Calculated properties

When GdS (Fm-3m) is measured, the density is 7.26 g/cm³ (cubic) and the cohesive energy is 266 kcal/mol (mass spectrometry). We ran GGA-PBE on GdS (space group Fm-3m) and found that its density is 7.13 g/cm³, its energy above competing phases is -272 meV/atom, its cohesive energy is 5.47 eV/atom and its states at Fermi level is 0.70 per eV per atom.
We ran r2SCAN+rVV10 on orthorhombic Al2Se2S (space group Imm2) and found that its density is 3.40 g/cm³, its energy above competing phases is 19 meV/atom and its cohesive energy is 4.26 eV/atom.
When hexagonal Sn2Zn2LaNa (space group P63/mmc) is calculated with r²SCAN, the density is 6.14 g/cm³, the energy above competing phases is 45 meV/atom, the cohesive energy is 2.86 eV/atom and the states at Fermi level is 0.28 per eV per atom.
When orthorhombic Bi4Ti3Ba (space group Fmmm) is calculated with r²SCAN, the density is 8.71 g/cm³, the energy above competing phases is -44 meV/atom, the cohesive energy is 3.67 eV/atom and the states at Fermi level is 0.34 per eV per atom.
We ran r2SCAN+rVV10 on CsPt2Se3 (space group R-3m) and found that its density is 7.54 g/cm³, its energy above competing phases is -33 meV/atom and its cohesive energy is 4.28 eV/atom.
We ran r2SCAN+rVV10 on tetragonal ScHgI5 (space group I-4) and found that its density is 5.59 g/cm³, its energy above competing phases is 79 meV/atom and its cohesive energy is 2.63 eV/atom.
When hexagonal Zr3O (space group P6322) is calculated with r²SCAN, the density is 6.70 g/cm³, the energy above competing phases is 7 meV/atom, the cohesive energy is 6.49 eV/atom and the states at Fermi level is 0.69 per eV per atom.
When Cs2SeCl6 (space group Fm-3m) is calculated with GGA-PBE, the density is 3.05 g/cm³, the energy above competing phases is -99 meV/atom and the cohesive energy is 2.62 eV/atom.
When orthorhombic Pb2Sr (space group Imma) is calculated with r²SCAN, the density is 8.08 g/cm³, the energy above competing phases is 58 meV/atom, the cohesive energy is 2.96 eV/atom and the states at Fermi level is 0.39 per eV per atom.
We ran r²SCAN on LiHfSe2 (space group P-3m1) and found that its density is 7.20 g/cm³, its energy above competing phases is -9 meV/atom, its cohesive energy is 4.72 eV/atom and its states at Fermi level is 0.34 per eV per atom.
We ran vdW-DF3-opt2 on orthorhombic Bi2S2BrCl (space group Pmm2) and found that its density is 5.68 g/cm³ and its energy above competing phases is 54 meV/atom.
We ran r²SCAN on V(PO4)(OH) (space group C2/c) and found that its density is 3.31 g/cm³, its energy above competing phases is -7 meV/atom and its cohesive energy is 5.31 eV/atom.
We ran r²SCAN on orthorhombic Hg2Cu2Na4S5 (space group Fmm2) and found that its density is 4.71 g/cm³, its energy above competing phases is 68 meV/atom and its cohesive energy is 2.85 eV/atom.
We ran r2SCAN+rVV10 on hexagonal AlBaGe (space group P-6m2) and found that its density is 4.67 g/cm³, its energy above competing phases is -18 meV/atom, its cohesive energy is 3.93 eV/atom and its states at Fermi level is 0.46 per eV per atom.
We ran r²SCAN on Zr2CuHg (space group Fm-3m) and found that its density is 9.43 g/cm³, its cohesive energy is 4.03 eV/atom and its states at Fermi level is 0.72 per eV per atom.
When Ti2CCl2 (space group P-3m1) is calculated with r2SCAN+rVV10, the density is 3.85 g/cm³, the energy above competing phases is -103 meV/atom, the cohesive energy is 5.70 eV/atom and the states at Fermi level is 0.31 per eV per atom.